[DFT (r2SCAN)] NbAuZn2 (Cmmm): conventional cell volume = 126.2 Å³, number of formula units Z = 2
[PET-OMat-S (machine-learned potential)] D019 MgCd3: unit cell volume = 176.2 Å³, number of formula units Z = 2
[r2SCAN+rVV10] LiGeO2F (C2/m): unit cell volume = 198.0 Å³, number of formula units Z = 4, volume per atom = 9.900 Å³
[PBE+U] Tl3BiV2O8 (P-3m1): unit cell volume = 246.3 Å³, number of formula units Z = 1, volume per atom = 17.59 Å³
[DFT-PBEsol] Ca3STe2 (I4/mmm): cell volume (12 atoms) = 339.8 Å³
[HSE06+D3(BJ)] C12H16NiO2S8 (P-1): unit cell volume (Z = 1) = 466.1 Å³, volume per atom = 11.95 Å³
[MACE-MPA-0 (machine-learned potential)] Sr2Mn2O5 (Pbam) (remark: not the ground state): volume of the unit cell (Z = 2) = 239.9 Å³, volume per atom = 13.33 Å³
[DFT-PBEsol] In2Al8P5Sb2As3 (Cm): volume of the conventional unit cell (40 atoms) = 965.4 Å³